Calculated properties

| compound | symmetry | case | functional | E_vac − E_VBM [eV] |
|---|---|---|---|---|
| SnTa2O6 | No. 15 | (100)-oriented surface, terminated by a half layer of Sn, with O beneath, from the bulk band edges | r2SCAN | 5.25 |
| ZnBi2O4 | No. 12 | (010)-oriented surface, 6.8 Å slab | r²SCAN+rVV10 | 5.61 |
| RhAsO4 | No. 109 | (100)-oriented surface, O-terminated, with RhAsO2 beneath, from the bulk band edges | HSE06 | 7.57 |
| Rb2AgTaO4 | P4/mmm | (100) surface | r2SCAN | 3.06 |